DFT results

Within r²SCAN, a (001)-oriented HfCoGe surface in No. 62 (outermost layer Co, subsurface Ge) is found to have a surface energy γ of 2.13 J/m^2.
The (11-20) surface of CdZn3Se2Te2 in R3m (4.2 Å film) was studied in HISS (remark: doubtful: it includes the strain energy of another functional's geometry), where its surface energy γ equals 0.25 J/m^2.
Within r²SCAN, a (11-23)-oriented Ti<sub>5</sub>Si surface in No. 155 is found to have a surface energy γ of 2.11 J/m^2.
a (100)-oriented Fe<sub>9</sub>Ge surface in No. 5 was studied in r²SCAN, where its surface energy γ equals 1.99 J/m^2.
a (100)-oriented Cs<sub>2</sub>Li<sub>4</sub>SrGe<sub>24</sub>P<sub>24</sub> surface in No. 83 was studied in r2SCAN+rVV10, where its surface energy γ equals 0.33 J/m^2.
a (301)-oriented dysprosium sesquiselenide surface in No. 62 was studied in r2SCAN+rVV10, where its surface energy γ equals 0.87 J/m^2.
Within r²SCAN, a (21-31)-oriented CaCdGe surface in No. 189 is found to have a surface energy γ of 0.93 J/m^2.
Within r²SCAN, a (110)-oriented Ca<sub>2</sub>ThMoO<sub>4</sub>(PO<sub>4</sub>)<sub>2</sub> surface in No. 141 is found to have a surface energy γ of 0.75 J/m^2.
Within PBEsol, a (21-30)-oriented InSn<sub>4</sub> surface in No. 191 is found to have a surface energy γ of 0.51 J/m^2.
Within r2SCAN+rVV10, a (111)-oriented CsHgF<sub>4</sub> surface in No. 15 is found to have a surface energy γ of 0.24 J/m^2.
a (31-2)-oriented potassium orthostannate surface in No. 2 was studied in r²SCAN, where its surface energy γ equals 0.43 J/m^2.
Within TM, the (100) surface of HfZrN2O in I4mm (8.0 Å film) (remark: doubtful: it includes the strain energy of another functional's geometry) is found to have a surface energy γ of 1.21 J/m^2.